{"formula": "Ca2AlF8", "sg": "C2/m", "xc": "hybrid DFT (HSE06)", "remark": "without LO-TO splitting", "highest zone-center phonon frequency [cm⁻¹]": 588}
{"formula": "BaAgZr2F11", "sg": "I41/a", "xc": "hybrid DFT (HSE06)", "calculated band gap [eV]": 5.69}
{"formula": "AcAl2CrO6", "sg": "C2/c", "xc": "r²SCAN+U", "sizes of spin moments (with spin-orbit coupling, Cr) [μB]": 2.47, "net spin moment (with spin-orbit coupling) [μB per formula unit]": 3.00}
{"formula": "ordered Sc0.125Ga0.875N", "sg": "Cm", "case": "nitrogen vacancy defect, 2a position with (x, y, z) = (0.76, 0, 0.65)", "xc": "DD-RSH-CAM", "remark": "further charges may be stable", "emission width at 300 K (electron capture at charge +2) [eV]": 0.53}
{"formula": "Cd2ZnSSe2", "sg": "Cmc21", "case": "-2.4% strain applied along the [100] axis", "xc": "hybrid DFT (HSE06)", "longest distance from Se to its first shell of neighbours [Å]": 2.654, "mean transverse strain [%]": 0.787}
{"formula": "K2U2Se5", "sg": "Cmce", "xc": "r²SCAN+rVV10", "energy above hull [meV/atom]": 2, "cohesive energy [eV/atom]": 4.62, "density [g/cm³]": 6.31}
{"formula": "K2PaI8", "sg": "C2/m", "xc": "r²SCAN+rVV10", "states at the Fermi level [per eV per atom]": 0.22}
{"formula": "PtO2 (platinum dioxide)", "sg": "P63mc", "lab value": "PtO2 (phase not stated): formation enthalpy -133.3 kJ/mol", "xc": "r²SCAN+rVV10", "formation energy [eV per atom]": -0.60}
{"formula": "PdAu3Zn4", "sg": "P4/mmm", "xc": "DFT (PBEsol)", "remark": "without LO-TO splitting", "highest zone-center phonon frequency [cm⁻¹]": 181}
{"formula": "GaAl3N3P", "sg": "Amm2", "case": "under an applied pressure of 3 GPa", "xc": "HSE12s", "calculated band gap [eV]": 0.32}
{"formula": "YS2 (yttrium disulfide)", "sg": "Immm", "xc": "WC", "onset of strong absorption (10 per μm) [eV]": 2.985, "reflectance at 589 nm [%]": 25.57, "refractive index at 589 nm": 3.036, "extinction coefficient at 589 nm": 0.163, "refractive index at 193 nm": 2.084, "extinction coefficient at 193 nm": 1.946}
{"formula": "hexagonal NiAs(10-10) grown on orthorhombic Si2CN4(100)", "xc": "r²SCAN+rVV10", "shortest distance across [Å]": 1.92, "interface dipole [eV]": -0.35}
{"formula": "CrFe4Pt", "sg": "F-43m", "xc": "DFT (r2SCAN)", "states at the Fermi level per eV per atom of its element (Cr 3d)": 0.42, "states at the Fermi level per eV per atom of its element (Fe 3d)": 0.48, "states at the Fermi level per eV per atom of its element (Pt 5d)": 0.23}
{"formula": "amorphous SiAlOxNy (Si:Al = 69:31, O:N = 60:40)", "xc": "r²SCAN+rVV10", "remark": "a learned potential made the glass", "electronic dielectric constant": 3.12, "static dielectric constant": 7.14}
{"formula": "amorphous O0.7143Ta0.2857", "case": "oxygen vacancy defect, averaged over sites, EF = E_VBM, relative to O2 molecules", "xc": "hybrid DFT (HSE06)", "remark": "this method failed its lab check; a learned potential made the glass", "formation energy (charge +2) [eV]": -3.55, "formation energy (charge +1) [eV]": 0.81, "formation energy (charge 0) [eV]": 5.03, "formation energy (charge -1) [eV]": 9.68, "formation energy (charge -2) [eV]": 14.35}
{"formula": "RhSn", "sg": "P6/mmm", "xc": "DFT (r2SCAN)", "states at the Fermi level per eV per atom of its element (Rh 4d)": 0.24, "states at the Fermi level per eV per atom of its element (Sn 5s)": 0.026, "states at the Fermi level per eV per atom of its element (Sn 5p)": 0.25}
{"formula": "a-La0.9Hf0.1O0.94N0.4/Ge", "xc": "DFT (r2SCAN)", "remark": "a learned potential made the glass; this method failed its lab check", "insulator density [g/cm³]": 6.049, "insulator's optical permittivity": 4.835}
{"formula": "SrZnPuO5", "sg": "C2/c", "xc": "DFT (r2SCAN)", "distance to the next valence band of its spin [eV]": 0.01}
{"formula": "Zr2NiRuBi2", "sg": "I-42d", "case": "n-type carriers", "xc": "HSE06 + spin-orbit coupling", "Seebeck coefficient at 900 K (doping 1e+18 per cm³) [μV/K]": -149, "Seebeck coefficient at 900 K (doping 1e+19 per cm³) [μV/K]": -402, "Seebeck coefficient at 900 K (doping 1e+20 per cm³) [μV/K]": -250, "Seebeck coefficient at 900 K (doping 1e+21 per cm³) [μV/K]": -94}
{"formula": "CsCaPSe4", "sg": "P21/m", "xc": "r²SCAN+rVV10", "mean Bader basin volume (Cs) [Å³]": 38.8, "mean Bader basin volume (Ca) [Å³]": 14.4, "mean Bader basin volume (P) [Å³]": 14.3, "mean Bader basin volume (Se) [Å³]": 36.1}
{"formula": "cubic BP(110) grown on rhombohedral ZnSnO3(11-20)", "xc": "r²SCAN+rVV10", "work of separation [J/m²]": 2.84, "shortest distance across [Å]": 1.45, "interface dipole [eV]": -0.03}
{"formula": "ZrRh", "sg": "Cmcm", "xc": "DFT (r2SCAN)", "unscreened plasma energy of free electrons [eV]": 4.50, "least unscreened plasma energy over polarisations [eV]": 3.44, "lowest plasmon [eV]": 10.26, "sunlight absorbed by an opaque piece [%]": 43, "daylight through a 10 nm film [%]": 21, "width of hyperbolic range [eV]": 0.00}
{"formula": "GaRhMoO6", "sg": "P42nm", "xc": "r²SCAN shifted to the HSE06 gap", "calculated onset above band gap [eV]": 0.09, "onset of direct absorption at 10 per μm [eV]": 2.18, "direct absorption at 589 nm [per μm]": 6.1, "efficiency of an ideal solar cell 0.5 μm thick by direct absorption [%]": 28.8}
{"formula": "B2 ErZn", "sg": "Pm-3m", "xc": "DFT (r2SCAN)", "highest mode slope [cm-1/GPa]": 3.7, "highest mode Gruneisen parameter": 1.90, "least Gruneisen parameter of modes from 50 cm-1": 1.9, "bulk modulus [GPa]": 70}